Simulation summary

r2SCAN predicts that Zr6AlTe2 (space group P-62m) has a formation energy of -0.6 eV/atom.

HSE06 + spin-orbit coupling gives holes in Ca3SnTe4 (space group P4/mmm) a maximum PF/τ at 300 K of 9.1 ×10¹⁰ W/(m K² s).

r2SCAN predicts that GaAl3O6 (space group R-3) has a specific heat (300 K) of 0.679 J/g·K.

r²SCAN+rVV10 gives C12H10Cl2NNaO5 (space group P-1, #2) a principal EFG component V_zz at the Na site of -1.94 ×10²¹ V/m², a quadrupole asymmetry parameter for sodium of 0.32, a magnitude of the Na quadrupole coupling constant of 4.88 MHz, a highest NQR transition frequency for Na of 2.48 MHz, a principal EFG component V_zz at the N site of 2.24 ×10²¹ V/m² and a quadrupole asymmetry parameter for nitrogen of 0.06.

optB86b-vdW gives Si2CGe (space group Fmm2, #42) an electronic DOS in a window of about ±0.4 eV centered on the Fermi energy of 0.079 states/eV per atom.

r2SCAN predicts that Na4PdPtH4 (space group P4/mmm) has a plasma frequency ω_p of 1.51 eV, a root-mean-square Fermi velocity of 4.55 ×10⁵ m/s, a ρλ of 106 ×10⁻¹⁶ Ω m², a lowest Drude plasma frequency of 0.50 eV, a Drude plasma energy (maximum over directions) of 1.81 eV and an electrical resistivity times electron mean free path (ρ·λ) for transport along the best axis of 74.3 ×10⁻¹⁶ Ω m².

r²SCAN with HSE06 band edges gives a Ba antisite on the Zr site in Ba7Zr(BO3)6 (space group R-3, #148) (remark: further charges may be stable) a (−1/−2) thermodynamic transition level above the valence band edge of 1.79 eV and a (−1/−2) thermodynamic transition level below the conduction band edge of 3.95 eV.

r2SCAN predicts that Hf3PdCu2Al3 (space group P-62m, #189) has a principal EFG component V_zz at the Al site of 0.55 ×10²¹ V/m², a quadrupole asymmetry parameter for aluminum of 0.93, a magnitude of the Al quadrupole coupling constant of 1.96 MHz and a highest NQR transition frequency for Al of 0.525 MHz.

PBEsol gives Mg2NbO3 (space group C2/m, #12) (lattice fixed to that of Mg2VO3) an electronic DOS in a window of about ±0.4 eV centered on the Fermi energy of 0.161 states/eV per atom and a frequency of the highest optical mode at Γ in the computed cell of 693.0 1/cm.

r2SCAN gives BaLaCu2As2 (space group P-3m1) a computed energy gap of 0.0 eV.

PET-OMat-S+D3(BJ) (machine-learned potential) predicts that HgSb2S4 (space group C2/m, #12) has a lowest ω_opt(Γ) (< 0 if imaginary) of 15.67 1/cm.

PBEsol predicts that a (10-11) surface slab of Ti4Mo3 (≈11-Å-thick layer, film plane {433} in the underlying cubic frame) has a computed energy gap of 0.0 eV.